Simulation summary

zinc-blende GaP (F-43m) | PBE | volume of the conventional unit cell (8 atoms) 167.2 Å³ | volume per atom 20.89 Å³
HfSi3C4 (P-4m2) | MACE-MPA-0 (machine-learned potential) | unit cell volume (Z = 1) 94.59 Å³ | volume per atom 11.82 Å³
Ti$_3$In$_5$ (Cmmm, no. 65) | r2SCAN | volume of the conventional unit cell (16 atoms) 319.0 Å³ | volume per atom 19.94 Å³
antifluorite K$_2$Se | r2SCAN+D4 | volume of the conventional unit cell 448.9 Å³ | number of atoms in the cell 12